Computed values

1. NiCuO2 in I41/amd: DFT-HSE06 HSE06 frequency of the strongest IR mode 455 cm-1, maximum IR mode intensity calculated with HSE06 1542 km/mol per formula unit, ΣI_IR/V (all modes, HSE06) 55.67 km/mol per Å³, HSE06 intensity of the strongest IR band as a share of the total IR intensity 73 %, highest zone-centre vibrational wavenumber from HSE06, excluding the LO shift 596 cm-1